Al$_{4}$P$_{2}$AsSb in R3m, rhombohedral was studied in PBE+D4, where its unit cell volume (hexagonal axes, 24 atoms) equals 550.5 Å³ and its volume per atom equals 22.94 Å³.

Pt$_{8}$Zr intermetallic in I4/mmm, tetragonal was studied in GFN1-xTB (tight binding), where its volume of the unit cell equals 323.7 Å³ and its number of formula units Z equals 2.

Within HSE06, SrAg$_{2}$PtGe (strontium silver platinum germanide) in I4mm, tetragonal is found to have a unit-cell volume (Z = 2) of 215.3 Å³.

MnP-type PtGe in Pnma was studied in PBEsol, where its cell volume (8 atoms) equals 129.3 Å³.

Rb$_{2}$Zn$_{3}$S$_{4}$ (rubidium zinc sulfide) in Ibam, orthorhombic was studied in r2SCAN+rVV10, where its unit cell volume equals 842.8 Å³ and its number of formula units Z equals 4.

Within PBEsol, Fe2Mn2Pd3 in R3m (remark: not the ground state) is found to have a unit cell volume (hexagonal axes, 21 atoms) of 284.2 Å³ and a volume per atom of 13.53 Å³.

Within PBE+D3(BJ), Nb$_{4}$SSe$_{7}$ in P3m1, trigonal is found to have a cell volume of 251.2 Å³ and a number of formula units Z of 1.

Ba$_{2}$Mg$_{4}$CoPt intermetallic in Pm, monoclinic was studied in MACE-MPA-0 (machine-learned potential), where its unit cell volume (Z = 3) equals 645.1 Å³.